{"compound": "rhombohedral Pt3Pd4", "space_group": "R3", "method": "PBEsol+DMFT", "largest persistent d-electron local moment in the paramagnet [Bohr magnetons]": 0.090, "largest instantaneous d-electron local moment [Bohr magnetons]": 0.766, "mass enhancement factor": 1.080}